PBEsol run on Ta4Au (space group #69), -0.8% biaxial strain in the (001) plane finished: electronic DOS in a window of about ±0.2 eV centered on the Fermi energy = 0.983 states/eV per atom, E_strain = 1.351 meV atom⁻¹, mean biaxial stress (tension positive) = -1.796 GPa
HSE12s+SOC run on V5MoSi2 (space group #115) (remark: doubtful: the average over energy may be far from the value at the Fermi level itself, and can even change the other way) finished: electronic DOS in a window of about ±0.2 eV centered on the Fermi energy = 0.959 states/eV per atom
HSE06 run on FeSi (space group #221), -2% biaxial strain in the (110) plane (remark: doubtful: the average over energy may be far from the value at the Fermi level itself, and can even change the other way) finished: electronic DOS in a window of about ±0.2 eV centered on the Fermi energy = 0.063 states/eV per atom
MS-PBEl run on NbTi2SSe5 (space group #156), +3% biaxial strain in the (0001) plane, other dimensions held (remark: doubtful) finished: electronic DOS in a window of about ±0.2 eV centered on the Fermi energy = 0.438 states/eV per atom
HSE06 run on TaRuNiCu (space group Pmmm) finished: electronic DOS in a window of about ±0.2 eV centered on the Fermi energy = 0.139 states/eV per atom
r²SCAN run on Sc2CAs (space group P63/mmc) finished: electronic DOS in a window of about ±0.2 eV centered on the Fermi energy = 0.227 states/eV per atom
WC run on Sc2AgGa3 (space group P3m1) finished: electronic DOS in a window of about ±0.2 eV centered on the Fermi energy = 0.292 states/eV per atom
rev-vdW-DF2 run on Nb3Te2 (space group #139), +2% biaxial strain in the (001) plane finished: electronic DOS in a window of about ±0.2 eV centered on the Fermi energy = 0.575 states/eV per atom, mean biaxial stress (tension positive) = 4.609 GPa
HSE06 run on TiRuNi3In3 (space group #38) finished: electronic DOS in a window of about ±0.2 eV centered on the Fermi energy = 0.395 states/eV per atom
MS-PBEl run on ordered Hf0.5Zr0.5SeTe (space group #12), -2.4% biaxial strain in the (100) plane, other dimensions held finished: electronic DOS in a window of about ±0.2 eV centered on the Fermi energy = 0.174 states/eV per atom
TPSS run on B2 LiPd, +3% biaxial strain in the (111) plane finished: electronic DOS in a window of about ±0.2 eV centered on the Fermi energy = 0.348 states/eV per atom, average electron speed at the Fermi level = 7.533 10⁵ m/s, E_strain = 9.515 meV atom⁻¹, mean biaxial stress (tension positive) = 4.512 GPa
SOGGA11 run on PbCrF6 (space group R-3m) (remark: doubtful: it relaxed to a cell whose proportions differ from the given one's by over 8%) finished: electronic DOS in a window of about ±0.2 eV centered on the Fermi energy = 0.979 states/eV per atom, electron spin polarization in an energy window around EF = 100 %, largest local magnetic moment (spin contribution) = 1.947 μB
r²SCAN run on (11-20)-oriented CuSnSb surface (space group #156), 6.1 Å film (remark: doubtful) finished: electronic DOS in a window of about ±0.2 eV centered on the Fermi energy = 0.348 states/eV per atom
LDA run on high-temperature cubic Ni3Sn, at 4 GPa finished: electronic DOS in a window of about ±0.2 eV centered on the Fermi energy = 0.682 states/eV per atom, average electron speed at the Fermi level = 4.754 10⁵ m/s
r²SCAN run on Y4P3Se (space group #139) finished: electronic DOS in a window of about ±0.2 eV centered on the Fermi energy = 0.204 states/eV per atom
r2SCAN+rVV10 run on Au2SnSb (space group #166), -1.5% biaxial strain in the (11-20) plane finished: electronic DOS in a window of about ±0.2 eV centered on the Fermi energy = 0.435 states/eV per atom, average electron speed at the Fermi level = 10.73 10⁵ m/s, E_strain = 3.546 meV atom⁻¹, mean biaxial stress (tension positive) = -1.718 GPa